DFT results

Formula, Symmetry, Case, Method, "Anisotropic Eliashberg Tc with the r2SCAN functional (incl. SOC correction, if any) [K]"
SmAgIn2, I4/mmm, -, anisotropic Eliashberg theory in r2SCAN, 0.0
TiNb3, Immm, spin-orbit: if heavy, anisotropic Eliashberg theory in r2SCAN, 19.2